DFT results

| compound | symmetry | system | theory | remark | result |
|---|---|---|---|---|---|
| SiSeS | C2/m, no. 12 | electron carriers | r2SCAN + SOC | - | Seebeck coefficient at 600 K (doping 1e+18 per cm³) -612 μV/K; Seebeck coefficient at 600 K (doping 1e+19 per cm³) -414 μV/K; Seebeck coefficient at 600 K (doping 1e+20 per cm³) -221 μV/K; Seebeck coefficient at 600 K (doping 1e+21 per cm³) -77 μV/K |
| Pb in contact with BP(001) | - | - | r²SCAN | - | interface energy 1.09 J/m² |
| SnHgNa2Se2S2 | C2, no. 5 | - | PBEsol | - | electron effective mass 0.22 m_e |
| Zn8Cu4Ca | I4/mmm, no. 139 | - | r²SCAN | - | mean Bader basin volume (Ca) 13.0 Å³; mean Bader basin volume (Cu) 13.8 Å³; mean Bader basin volume (Zn) 14.8 Å³ |
| ZrHfS2Se2 | Cm, no. 8 | +3% uniaxial strain along [010], other dimensions held | rVV10 | - | energy relative to the unstrained cell 7.897 meV/atom; uniaxial stress, positive in tension 3.360 GPa |
| amorphous O-Si-N (36.4 at.% Si and 18.2 at.% N, balance O) | - | gallium replacing silicon | HSE06 | this method failed its lab check in oxides; a learned potential made the glass; HSE06 spreads holes too much in silica; the carrier often lies away from the defect | standard deviation over sites of the transition level above valence band (0/-1) 0.35 eV |
| La2ZnS4 | P21/m | - | r²SCAN | - | density 4.71 g/cm³ |
| Pm-3m TaIr3(111) on R3m MoS2(0001) | - | - | r2SCAN+rVV10 | this method failed a lab check: work of separation | work of separation 1.54 J/m² |
| LaGdH2I4 | P-6m2 | - | r2SCAN+rVV10 | - | energy above hull 9 meV/atom; cohesive energy 3.82 eV/atom; density 5.88 g/cm³; formation energy with spin-orbit coupling -1.431 eV/atom |
| tellurium tetrafluoride | P2_12_12_1, no. 19 | holes | HSE06 + SOC | - | highest power factor over relaxation time (300 K) 13 ×10¹⁰ W/(m K² s); highest power factor over relaxation time (600 K) 28 ×10¹⁰ W/(m K² s); highest power factor over relaxation time (900 K) 39 ×10¹⁰ W/(m K² s) |
| MgEu2H6 | P-3m1, no. 164 | - | r²SCAN | - | density 5.44 g/cm³; energy above competing phases 7 meV/atom; cohesive energy 2.78 eV/atom |
| Ni2Pd6Te | Cmmm | - | PBEsol | - | density 10.74 g/cm³; energy above competing phases 87 meV/atom; states at Fermi level 1.34 per eV per atom |
| Np2CeNa3Se6 | C2/m, no. 12 | - | r2SCAN+rVV10 | - | formation energy -1.81 eV/atom |
| Y2Ni3B6 | Cmmm | (010) surface, 4.3 Å film | PBEsol | - | work function 3.03 eV |
| CaLaAuTe3 | Cmcm | - | r2SCAN+rVV10 | - | bulk over shear modulus 2.63; longitudinal sound speed 3.04 km/s; transverse sound speed 1.53 km/s; mean sound speed 1.71 km/s; Debye temperature 163 K; minimum lattice thermal conductivity 0.35 W/(m K) |
| Zn6Mg2S7Se | P3m1, no. 156 | indium replacing zinc (site 3 of 6), 1 in 18 | PBEsol | doubtful: the moment doesn't fit the electron count, so bands are partly filled on this k-mesh | net spin moment of the cell 0.875 μB; largest spin moment on one atom 0.176 μB |